Calculated properties

Calculations on orthorhombic MgLu$_{3}$Rh$_{3}$Cu$_{2}$ in Amm2 (biaxial ε$_{∥}$ = -0.8%, (001) plane) with PET-OMat-S (machine-learned potential) yield a volume of 18 Å³/atom.